* LiSrBO<sub>3</sub> (P2<sub>1</sub>/c): rev-vdW-DF2 cell volume 282.0 Å³, number of atoms in the cell 24
* Zr<sub>6</sub>Ni<sub>16</sub>Ga<sub>6</sub>Ge (Fm-3m): DFT-PBE cell volume (Z = 4) 1592 Å³